Computed values

Within DFT-r2SCAN, SrZn2AlSi in Imm2 is found to have a bulk modulus of 67 GPa.
The (010) surface of ordered In$_{0.4}$Al$_{0.6}$P$_{0.6}$As$_{0.4}$ in Cm (8.1 Å film) was studied in DFT-HSE06, where its calculated band gap equals 1.9 eV.
CrUF6 in C2/m was studied in r²SCAN+U, where its electron density of states mass equals 5.4 m_e, its effective density of conduction states at 300 K equals 3.2e+20 per cm³, its distance to the next conduction band of its spin equals 0.06 eV, its distance to the conduction bottom of the other spin equals 0.94 eV, its hole mass equals 5.3 m_e and its hole density of states mass equals 6.6 m_e.
Ta$_2$V$_2$Cr$_7$FeMo$_4$ in I$\bar{4}$2m was studied in SevenNet-l3i5 (machine-learned potential), where its volume equals 14 Å³/atom.
ordered AuIn$_{0.75}$Ga$_{0.25}$O$_2$ in P$\bar{3}$m1 was studied in DFT-PBEsol, where its density of states within about 0.4 eV of the Fermi level equals 0.178 states/eV per atom, its shear modulus (Hill average) equals 36.52 GPa, its Young's modulus (Hill average) equals 100.9 GPa, its elastic constant C11 equals 174.8 GPa, its elastic constant C12 equals 89.13 GPa and its elastic constant C13 equals 116.5 GPa.
Within DFT-r2SCAN, orthorhombic CaHfO3 in Pnma is found to have a mean Bader basin volume (Ca) of 11.7 Å³, a mean Bader basin volume (Hf) of 9.8 Å³ and a mean Bader basin volume (O) of 14.0 Å³.
LiSnF$_5$ in C2/c was studied in derived from the RPA on formation and cohesion (on r²SCAN's orbitals), where its formation energy per F atom by the RPA equals -3.90 eV.
Within DFT-r2SCAN, K$_2$HfTeO$_6$ in Fm$\bar{3}$m is found to have a shear modulus of 121 GPa, a Young's modulus of 296 GPa, a Poisson ratio of 0.22, a density of 6.21 g/cm³, a hydrostatic bulk modulus of 175 GPa and a universal anisotropy index of 0.25.
Within DFT-r2SCAN, Ca$_3$Mg$_2$Cu$_2$As$_4$ in P$\bar{3}$m1 (at 300 K) is found to have a median free path (heat carriers) of 22 nm, a median speed (heat carriers) of 2.7 km/s and a median lifetime (heat carriers) of 7.3 ps.
Within PET-MAD-S 1.6+D3(BJ) (machine-learned potential), ordered Cd$_{0.25}$Hg$_{0.75}$O in Pm (+1% biaxial strain in the (010) plane) is found to have a lowest optical phonon at the zone centre (negative if imaginary) of 45.03 cm⁻¹.
TmHF$_2$ in Pnma was studied in DFT-r2SCAN, where its bulk modulus equals 91 GPa.
Ca$_2$Zn$_7$F$_{18}$ in P$\bar{1}$ was studied in DFT-HSE06, where its calculated band gap equals 6.7 eV.
LaBO$_3$ in Ama2 was studied in DFT-HSE06, where its calculated least direct gap equals 6.43 eV and its calculated band gap with spin-orbit coupling equals 5.91 eV.
GaCr(BO$_3$)$_2$ in R$\bar{3}$ was studied in r²SCAN+U, where its energy of formation equals -2.5 eV/atom.
A neutral S vacancy in Sr4CaMn2O6S2 in P-4m2 (S-rich) was studied in DFT-r2SCAN, where its unrelaxed formation energy equals 4.42 eV and its change of net moment equals 0.0 μB.
CaMgP$_2$O$_7$ in P$\bar{1}$ was studied in DFT-r2SCAN, where its elastic constant (C45) equals -13.3 GPa, its elastic constant (C46) equals -0.4 GPa and its elastic constant (C56) equals 5.5 GPa.
AlRhSe$_3$ in Pnma was studied in DFT-r2SCAN, where its energy above hull equals 2 meV/atom, its cohesive energy equals 4.08 eV/atom and its density equals 5.16 g/cm³.
Within DFT-PBEsol, MoCu2Al in P4/mmm is found to have an elastic constant C13 of 145.6 GPa, an elastic constant C33 of 244.5 GPa, an elastic constant C44 of 108.7 GPa, a Drude plasma energy (mean over directions) of 4.055 eV, a Drude plasma energy (in the basal plane) of 4.092 eV and a Drude plasma energy (along c) of 3.980 eV.
Within DFT-r2SCAN, Ca$_6$HfO$_8$ in Fm$\bar{3}$m (at 300 K) is found to have a cubic forces at classical thermal displacements percent of harmonic of 15, a four phonon percent of heat carrying phonons scattering of 4 and a tunnelling percent of conductivity of 5.
Within r²SCAN+rVV10 and r²SCAN, BiSeBr in Pnma is found to have an electron Frohlich coupling of 1.58, an electron polaron binding of 25 meV, an electron polaron mass of 0.45 m_e, a hole Frohlich coupling of 2.35, a hole polaron binding of 38 meV and a hole polaron mass of 1.2 m_e.
Within r²SCAN+rVV10, melt-quenched amorphous Al$_2$O$_3$-MgO-SiO$_2$ (33.3 mol% Al$_2$O$_3$ and 13.3 mol% SiO$_2$, balance MgO) (remark: a learned potential made the glass; this method failed its lab check; its conductivities tend to be low) is found to have a Allen-Feldman thermal conductivity at 300 K of 1.40 W/(m K) and a thermal diffusivity at 300 K of 0.576 mm²/s.
Within HSE06 with spin–orbit coupling, CB electrons in CsBaPS$_4$ in Pnma is found to have a highest power factor over relaxation time (300 K) of 3.4 ×10¹⁰ W/(m K² s), a highest power factor over relaxation time (600 K) of 8.9 ×10¹⁰ W/(m K² s) and a highest power factor over relaxation time (900 K) of 15 ×10¹⁰ W/(m K² s).
K$_2$LaPuSe$_4$ in P2/m was studied in r²SCAN+rVV10, where its effective density of valence states at 300 K equals 1.7e+20 per cm³, its distance to the next valence band of its spin equals 0.01 eV and its distance to the valence top of the other spin equals 1.15 eV.
A random solid solution of Ge$_x$Cr$_{1-x}$Te (x = 0.733) in R3m was studied in r²SCAN+rVV10, where its mixing energy equals 34.2 meV/atom, its interaction parameter equals 0.349 eV per shared site, its net spin moment equals 0.53 μB/atom, its density equals 6.36 g/cm³ and its volume above Vegard's law equals -2.4 %.
Hf$_4$O in Fdd2 was studied in DFT-r2SCAN, where its mean Bader charge (Hf) equals 0.38 e and its mean Bader charge (O) equals -1.51 e.
MnNiS2 in P-4m2 was studied in DFT-HSE06 (remark: doubtful: it includes the strain energy of another functional's geometry), where its energy of formation equals 0.0 eV/atom.
Cs$_3$PbF$_6$ in P2$_1$/c was studied in DFT-r2SCAN, where its energy above hull equals 41 meV/atom, its cohesive energy equals 3.70 eV/atom, its density equals 4.89 g/cm³ and its formation energy with spin-orbit coupling equals -2.656 eV/atom.
Ca$_4$InSnP$_2$ in Amm2 was studied in r²SCAN+rVV10, where its plasma frequency equals 2.41 eV, its rms Fermi velocity equals 5.03 ×10⁵ m/s, its resistivity times mean free path equals 47.0 ×10⁻¹⁶ Ω m², its lowest plasma frequency equals 0.58 eV, its highest plasma frequency equals 3.60 eV and its resistivity times mean free path along best axis equals 26.3 ×10⁻¹⁶ Ω m².
Within DFT-r2SCAN, Pb(AsF6)2 in P-4m2 is found to have a r2SCAN gap without the coupling of 6.17 eV.
Mg2HfAl in P4/mmm was studied in DFT-HSE06, where its lowest optical phonon at the zone centre (negative if imaginary) equals 183.8 cm⁻¹.
Within DFT-PBEsol, TiMoN$_2$ in Pmmn is found to have a net moment of 0.0 μB/atom.
BaMoO$_4$ in Cmcm was studied in DFT-PBEsol, where its lowest optical phonon at the zone centre (negative if imaginary) equals 23.06 cm⁻¹, its mean electronic relative permittivity equals 3.194, its mean lattice thermal conductivity at 300 K equals 2.457 W/(m K), its mean lattice thermal conductivity at 300 K with a single isotope of each element equals 2.465 W/(m K) and its long-wavelength refractive index (mean over directions) equals 1.787.